Calculations on Sn at the Ge position (Sn<sub>Ge</sub>) in rhombohedral germanium telluride (in the growth that favours it most) with r²SCAN+rVV10 with HSE06 band edges yield a formation energy (E<sub>F</sub> = E<sub>g</sub>/2) of 0.22 eV. With r²SCAN, we obtain for GaLiC (space group #216) (remark: doubtful: two programs disagree under PBEsol) a ⟨d<sub>NN</sub>⟩ of 2.144 Å, a cell parameter a of 4.951 Å and an average distance from the Ga site to its 4 nearest neighbors of 2.144 Å. Calculations on Hf4GeSn3 (space group P-43m) with HSE06 yield a lowest zone-center optical phonon frequency (negative if imaginary) of 12.30 cm-1. Calculations on the monoclinic Al<sub>2</sub>O<sub>3</sub>(100)/hexagonal CuAlO<sub>2</sub>(10-10) interface with r²SCAN+rVV10 with HSE06 band edges yield a ΔE<sub>v</sub> (Al<sub>2</sub>O<sub>3</sub> relative to CuAlO<sub>2</sub>) of -1.78 eV and a ΔE<sub>c</sub> (Al<sub>2</sub>O<sub>3</sub> relative to CuAlO<sub>2</sub>) of 1.35 eV. With a dielectric-dependent hybrid+SOC, we obtain for CaSnO3/SrHfO3 on NdScO3(001) a ΔE<sub>v</sub> (CaSnO<sub>3</sub> relative to SrHfO<sub>3</sub>) of -0.267 eV, a calculated E<sub>g</sub>(CaSnO<sub>3</sub>) of 4.693 eV and a calculated E<sub>g</sub>(SrHfO<sub>3</sub>) of 6.321 eV. Calculations on a (100) slab of CdNa<sub>2</sub>SiSe<sub>4</sub> (space group #82) (13.4 Å film) with HSEsol yield a surface EA of 3.42 eV. Calculations on Au<sub>14</sub>CrGe (space group #38) with r²SCAN yield a total magnetic moment per atom of 0.00 μB per atom. Calculations on Mg<sub>6</sub>S<sub>4</sub>SeTe (space group #8) with PET-OMat-S (machine-learned potential) (remark: without LO-TO splitting) yield an ω<sub>max</sub>(Γ) of 359 cm-1. With r²SCAN, we obtain for TlYTe2 (space group R3m) a CBM effective mass of 0.48 m0. Calculations on RhGa2 (space group Cmcm) with r²SCAN yield an imaginary part of the interband dielectric function at 0.5 eV of 31, an imaginary part of the interband dielectric function at 0.75 eV of 23, an imaginary part of the interband dielectric function at 1 eV of 23, an imaginary part of the interband dielectric function at 1.25 eV of 21, an imaginary part of the interband dielectric function at 1.5 eV of 18 and an imaginary part of the interband dielectric function at 2 eV of 14. With r²SCAN shifted to the HSE06 gap, we obtain for K2Cr2US6 (space group C2/m) a calculated absorption edge offset above E<sub>g</sub> of 0.12 eV, a threshold energy for direct absorption of 10 per micrometer of 2.83 eV, a direct contribution to the absorption coefficient at 589 nm of 1.3 per μm and an ideal solar conversion efficiency of a 0.5 micron thick PV cell without phonon-assisted absorption of 19.7 %. With r²SCAN+SOC, we obtain for NaScB2O5 (space group P21/c) an electronic band gap at the r2SCAN+SOC level of 5.62 eV. Calculations on Mn<sub>2</sub>Ge (space group #194) with r²SCAN yield a directionally averaged linear thermal expansion coefficient α<sub>L</sub> at 100 K of 12.2 ×10⁻⁶ K⁻¹, a directionally averaged linear thermal expansion coefficient α<sub>L</sub> at 200 K of 16.8 ×10⁻⁶ K⁻¹, a directionally averaged linear thermal expansion coefficient α<sub>L</sub> at room temperature of 18.0 ×10⁻⁶ K⁻¹, a directionally averaged linear thermal expansion coefficient α<sub>L</sub> at 400 K of 18.4 ×10⁻⁶ K⁻¹, a directionally averaged linear thermal expansion coefficient α<sub>L</sub> at 500 K of 18.6 ×10⁻⁶ K⁻¹ and a directionally averaged linear thermal expansion coefficient α<sub>L</sub> at 700 K of 18.7 ×10⁻⁶ K⁻¹. Calculations on CdLiNaTe<sub>2</sub> (space group #156) with r²SCAN+rVV10 yield a hull distance of 0.0 meV atom⁻¹, a cohesive energy per atom of 2.73 eV atom⁻¹, a density ρ of 4.71 g cm⁻³ and a formation enthalpy with spin-orbit coupling of -0.910 eV atom⁻¹. Calculations on non-crystalline As<sub>31</sub>Te<sub>50</sub>Se<sub>19</sub> with r²SCAN+rVV10 (remark: a learned potential made the glass; its conductivities tend to be high) yield a minimum thermal conductivity at room temperature (Cahill-Pohl model) of 0.24 W/(m K), a high-temperature limit of the Cahill-Pohl minimum thermal conductivity of 0.25 W/(m K), a longitudinal sound velocity v<sub>l</sub> of 2.20 km/s and a v<sub>T</sub> of 1.16 km/s. Calculations on Mo<sub>14</sub>VNb (space group #65) with r²SCAN yield a 4d-projected electron count per Nb site in the occupied bands of 4.2, a Nb 4d-band center vs. E<sub>F</sub> (occupied states) of -2.62 eV, a 3d-projected electron count per V site in the occupied bands of 3.8, a V 3d-band center vs. E<sub>F</sub> (occupied states) of -1.85 eV, a 4d-projected electron count per Mo site in the occupied bands of 5.2 and a Mo 4d-band center vs. E<sub>F</sub> (occupied states) of -2.82 eV.